[HSE06 with spin–orbit coupling] Ga₀.₇₅Al₀.₂₅As–Ga₀.₅Al₀.₅As heterointerface on GaAs(001): conduction-band offset (Ga0.5Al0.5As minus Ga0.75Al0.25As) = 0.189 eV, valence-band offset (Ga0.75Al0.25As minus Ga0.5Al0.5As) = 0.143 eV, calculated band gap of Ga0.75Al0.25As = 1.62 eV, calculated band gap of Ga0.5Al0.5As = 1.96 eV